DFT results

AuPd14Mg (Amm2, no. 38)
functional: r2SCAN meta-GGA
net moment per formula unit: 4.06 μB

Co2Ge (Pnma, no. 62)
functional: HISS
net moment per formula unit: 2.92 μB